[r2SCAN+U and HSE06] Ca4MnF10 (space group R-3m): frequency of the most intense IR-active phonon = 273 1/cm, IR intensity of the most intense mode = 1726 km/mol, infrared intensity sum = 4078 km/mol, highest infrared-active longitudinal optical mode frequency = 480 1/cm